DFT (PBEsol) gives the manganese palladium silicide MnPd5Si (space group P4/mmm) a density of states N(E) averaged over approximately EF ± 0.2 eV of 0.359 states/eV per atom, a degree of spin polarisation around EF of 21.45 %, a Voigt–Reuss–Hill shear modulus of 70.78 GPa, a Hill-averaged Young's modulus of 187.9 GPa, an elastic tensor component C11 of 251.4 GPa and an elastic tensor component C12 of 151.8 GPa.